First-principles data

[r2SCAN+U] BaCu3O6Sr2 [#123]: states at the Fermi level = 0.45 per eV per atom
[r²SCAN] Ge2P3Sc6Se [#12]: states at the Fermi level = 0.26 per eV per atom
[r²SCAN] CrCuS4Ta [#74]: states at the Fermi level = 0.33 per eV per atom
[r²SCAN] La2Ga7Al [P-4m2]: states at the Fermi level = 0.36 per eV per atom